{"compound": "Al3CuSb2Te2", "space_group": "P-4m2, #115", "method": "full matrix elements in PBEsol, on HSE06's bands", "mobility of holes computed using the full matrix elements [cm²/Vs]": 370}
{"compound": "AlN", "method": "full matrix elements in PBEsol, on HSE06's bands", "mobility of holes computed using the full matrix elements [cm²/Vs]": 58}
{"compound": "BN", "space_group": "P63/mmc", "system": "carriers: holes", "method": "full matrix elements in PBEsol, on HSE06's bands", "mobility of holes computed using the full matrix elements [cm²/Vs]": 110}